formula, space group, method, result
Hg2I2Te2Zn, "P1, #1", r²SCAN+rVV10, volume of the conventional unit cell 246.9 Å³; number of formula units Z 1
CGeSn2, "Pm, #6", PW91, volume of the conventional unit cell 163.7 Å³; number of atoms in the cell 8; volume per atom 20.47 Å³
HgS2Sn, "R-3m, #166", r²SCAN+rVV10+SOC, "volume of the conventional unit cell (hexagonal axes, Z = 6) 530.9 Å³; volume per atom 22.12 Å³"
AlGa5Sb6, "P3m1, #156", r²SCAN+D4, volume of the conventional unit cell (Z = 1) 342.7 Å³
Si5Tc3U2, "P4/mnc, #128", r²SCAN, volume of the conventional unit cell (Z = 4) 658.4 Å³
CaCu2GeSi, "I4mm, #107", r²SCAN+D3(BJ)-ATM, volume of the conventional unit cell (10 atoms) 163.9 Å³; volume per atom 16.39 Å³
AuSbTl, "Pna2_1, #33", r²SCAN+rVV10, volume of the conventional unit cell (Z = 8) 628.6 Å³
PaRbSb2, "R-3m, #166", r²SCAN+rVV10, volume of the conventional unit cell (hexagonal axes) 447.8 Å³; number of atoms in the cell 12
RbCuVN2, P-4m2, PET-OMat-S (machine-learned potential), volume of the conventional unit cell 82.04 Å³; number of atoms in the cell 5
CaGaGeRh3, "P-6m2, #187", r²SCAN+D3(BJ)+SOC, volume of the conventional unit cell 101.0 Å³; number of formula units Z 1
Al4PSb4Sc, "I-4, #82", LDA, volume of the conventional unit cell (20 atoms) 548.7 Å³
Ca7Mg2Se5Te4, "Imm2, #44", r²SCAN, volume of the conventional unit cell (36 atoms) 991.8 Å³
Ni2Si3Y3, "Cmcm, #63", r²SCAN, volume of the conventional unit cell 583.0 Å³; number of atoms in the cell 32
α-O4Sr2V, -, r²SCAN, volume of the conventional unit cell 182.8 Å³; number of atoms in the cell 14
AlIrPt8Zn2, "P4/mmm, #123", r²SCAN, volume of the conventional unit cell (Z = 1) 176.2 Å³
GeLiOsTa, "F-43m, #216", MS0, volume of the conventional unit cell 223.4 Å³; number of formula units Z 4